Calculated properties

| Compound | Symmetry | Method | Result |
|---|---|---|---|
| YPt2Ge | Pnma | r2SCAN meta-GGA | unit-cell volume 291.5 Å³; number of atoms in the cell 16 |
| orthorhombic MoN3Y2 | Cmcm, No. 63 | r2SCAN meta-GGA | cell volume V 317.0 Å³; number of atoms in the cell 24 |
| orthorhombic CoGeHf | Pnma, No. 62 | DFT (PBE) | cell volume V 182.9 Å³; number of formula units Z 4 |
| Pb2CGe | P-4m2 | LAK | cell volume 215.0 Å³; number of atoms in the cell 8 |
| ThSnSe | P4/nmm | r2SCAN+rVV10 | unit cell volume (Z = 2) 158.0 Å³ |
| triclinic CoMn2Zn | P1, No. 1 | r2SCAN meta-GGA | conventional cell volume (Z = 5) 263.6 Å³ |
| tetragonal Al4Co2Fe | I4/mmm, No. 139 | MACE-MPA-0 (machine-learned potential) | cell volume (Z = 2) 182.1 Å³ |
| tetragonal AgAl7 | P4/mmm, No. 123 | DFT (PBEsol) | unit cell volume 130.2 Å³; number of atoms in the cell 8 |